crystal & symmetry & method & result \\
\hline
CaGeTe2 & R-3m & mTASK & hole mass (harmonic mean over directions) 0.569 m_e \\
LiLa2RuO6 & P21/c & PBEsol+DMFT & largest lasting moment of a d shell in the paramagnet 2.322 μB; largest instantaneous moment of a d shell 2.646 μB \\